- trigonal CsNi2S3 (space group P-3m1, No. 164): DFT-r2SCAN cell volume 275.9 Å³, number of atoms in the cell 12, volume per atom 22.99 Å³
- rhombohedral V2CO (space group R-3m, No. 166): DFT-PBEsol cell volume (hexagonal axes, 12 atoms) 108.1 Å³
- cubic MgPd2Au (space group Fm-3m, No. 225): DFT-r2SCAN cell volume 255.4 Å³, number of atoms in the cell 16, volume per atom 15.96 Å³
- monoclinic In6P2As3Sb (space group Cm, No. 8): DFT-PBE cell volume 709.2 Å³, number of formula units Z 2, volume per atom 29.55 Å³
- MgHg3SeTe3 (space group Amm2): AM05 cell volume 535.9 Å³, number of atoms in the cell 16
- rhombohedral Sc7GaN8 (space group R-3m, No. 166): PET-OMat-S (machine-learned potential) cell volume (hexagonal axes) 543.1 Å³, number of formula units Z 3
- monoclinic Hf3NbN4 (space group C2/m, No. 12): DFT-PBE cell volume (16 atoms) 184.3 Å³
- monoclinic Pd2Au2Zn7 (space group C2/m, No. 12): DFT-r2SCAN cell volume (Z = 2) 341.9 Å³
- monoclinic YScAlN3 (space group Cm, No. 8): DFT-HSE06 cell volume (24 atoms) 279.9 Å³
- trigonal TaNb3Mo2 (space group P-3m1, No. 164): PET-OMat-S (machine-learned potential) cell volume 104.1 Å³, number of formula units Z 1
- tetragonal Sc2RuAg (space group P4/mmm, No. 123): DFT-r2SCAN cell volume 72.64 Å³, number of formula units Z 1, volume per atom 18.16 Å³
- rhombohedral La9Ni2As6Te2 (space group R-3m, No. 166): DFT-r2SCAN cell volume (hexagonal axes) 1655 Å³, number of atoms in the cell 57